Calculations on orthorhombic Li5GaO4 (lithium gallium oxide) (Pbca, #61) with r²SCAN yield an isochoric heat capacity CV at T = 50 K of 10 J/(mol K), an isochoric heat capacity CV at T = 100 K of 47 J/(mol K), an isochoric heat capacity CV at T = 200 K of 129 J/(mol K), an isochoric heat capacity CV at T = 298 K of 178 J/(mol K), an isochoric heat capacity CV at T = 600 K of 228 J/(mol K) and an isochoric heat capacity CV at T = 1000 K of 241 J/(mol K).
Calculations on orthorhombic Ca3Ga2Sb4 (calcium gallium antimonide) (Pnnm, #58) with r²SCAN+rVV10 yield an energy above the convex hull of 30 meV atom⁻¹, a cohesive energy (E_coh) of 3.44 eV per atom, a density of states at the Fermi level of 0.015 per eV per atom, a bare linear specific-heat coefficient γb of 0.36 mJ/(mol K²), a calculated density of 4.80 g/cm3 and a heat of formation with spin-orbit effects included of -0.790 eV per atom.